Calculated properties

cubic CuLiRuSi (No. 216); r2SCAN; unit-cell volume (Z = 4) 185.1 Å³
fluorite-type tin(IV) oxide; WC; cell volume V 135.8 Å³; number of formula units Z 4
hexagonal Fe3ScSi2 (No. 191); r2SCAN; unit cell volume 80.58 Å³; number of atoms in the cell 6; volume per atom 13.43 Å³
tetragonal AgBr2Cs (No. 129); PBEsol; volume of the conventional unit cell 272.6 Å³; number of formula units Z 2; volume per atom 34.08 Å³
rhombohedral Cu5Ge (No. 155); r2SCAN-L; unit cell volume (hexagonal axes, Z = 3) 222.3 Å³; volume per atom 12.35 Å³
monoclinic O8PtS2Tl (No. 12); r2SCAN; unit cell volume 361.7 Å³; number of atoms in the cell 24
Au4Ag4Ge (I4/mmm); HSE06; volume of the unit cell (Z = 2) 316.6 Å³; volume per atom 17.59 Å³
monoclinic Co6Cr8PdPt (No. 10); SevenNet-l3i5 (machine-learned potential) (remark: doubtful: it relaxed to a cell whose proportions differ from the given one's by over 8%); unit cell volume 196.4 Å³; number of atoms in the cell 16
tetragonal Al4As2PSb (No. 82); PET-OMAD-S (machine-learned potential); unit cell volume (16 atoms) 378.1 Å³; volume per atom 23.63 Å³
PdAuSb4 (P4/mmm); r2SCAN; unit cell volume (Z = 1) 151.4 Å³
tetragonal BrCsK2O (No. 123); PBEsol; unit cell volume (5 atoms) 156.7 Å³; volume per atom 31.33 Å³
orthorhombic AsCu3MnRu (No. 63); r2SCAN; volume of the unit cell 1960 Å³; number of formula units Z 24
cubic calcium titanium trioxide (No. 221); LDA; unit cell volume 55.27 Å³; number of atoms in the cell 5
monoclinic Cd2HgSe2Te (No. 8); HSE06; unit cell volume 373.9 Å³; number of atoms in the cell 12; volume per atom 31.16 Å³
tetragonal AgY4Zn (No. 123); OFR2; unit cell volume (6 atoms) 156.5 Å³
orthorhombic AsBeP (No. 33); HSE06; cell volume 213.0 Å³; number of formula units Z 4
monoclinic PoSe4Te (No. 10); r2SCAN+rVV10; cell volume V (12 atoms) 343.9 Å³
SrBrF3 (P-6m2); PBE0; unit cell volume (5 atoms) 100.4 Å³
trigonal BaBi2Ca2 (No. 164); r2SCAN+rVV10; unit cell volume 200.7 Å³; number of atoms in the cell 5; volume per atom 40.13 Å³
monoclinic GeHf2O8Zr (No. 12); SevenNet-l3i5 (machine-learned potential); unit cell volume 289.8 Å³; number of formula units Z 2
Sc3ZrAu4 (R-3m); r2SCAN; volume of the conventional unit cell (hexagonal axes, 24 atoms) 469.0 Å³
ThOS (P4/nmm); revTPSS; volume of the conventional unit cell 106.4 Å³; number of atoms in the cell 6
tetragonal Cr8NbTa3 (No. 115); PET-OMat-S (machine-learned potential); cell volume V (12 atoms) 166.6 Å³; volume per atom 13.88 Å³
monoclinic Cl6Cs2GePb (No. 7); r2SCAN; conventional cell volume 670.8 Å³; number of formula units Z 2; volume per atom 33.54 Å³